Simulation summary

We ran r²SCAN on Cu3O4 (I41/amd) and found that its unit-cell volume (Z = 4) is 274.4 Å³.
When PtNi3GeSi3 (Pm, no. 6) is calculated with SevenNet-0 (machine-learned potential), the unit-cell volume (8 atoms) is 106.8 Å³.
We ran r²SCAN on Ta3AlC2 (P63/mmc) and found that its unit-cell volume is 158.4 Å³ and its number of formula units Z is 2.
When BaCl2 (P-62m) is calculated with r²SCAN, the unit-cell volume is 264.9 Å³, the number of atoms in the cell is 9 and the volume per atom is 29.43 Å³.
When Sn2CdPbS4 (P2/m, no. 10) is calculated with r²SCAN, the unit-cell volume is 192.2 Å³ and the number of atoms in the cell is 8.
We ran rVV10 on SnBrI3 (P21) and found that its unit-cell volume is 427.8 Å³ and its number of atoms in the cell is 10.
When CoK2F2Br2 (C2/m, no. 12) is calculated with r2SCAN+rVV10, the unit-cell volume is 305.7 Å³, the number of atoms in the cell is 14 and the volume per atom is 21.83 Å³.
We ran GGA-PBEsol on Ga3Ag (Cmmm, no. 65) and found that its unit-cell volume (Z = 2) is 137.1 Å³.
When HgPbCs2Cl6 (I4/mmm, no. 139) is calculated with r²SCAN, the unit-cell volume is 661.7 Å³, the number of atoms in the cell is 20 and the volume per atom is 33.08 Å³.
We ran GGA-PBEsol on In2GaAlS6 (P-6m2) and found that its unit-cell volume is 207.4 Å³ and its number of formula units Z is 1.
When SbGaSe2Te (Cm, no. 8) is calculated with rev-vdW-DF2, the unit-cell volume (10 atoms) is 286.2 Å³ and the volume per atom is 28.62 Å³.
We ran MACE-MPA-0 (machine-learned potential) on Hf2MnIr (I4/mmm) and found that its unit-cell volume (8 atoms) is 133.8 Å³ and its volume per atom is 16.72 Å³.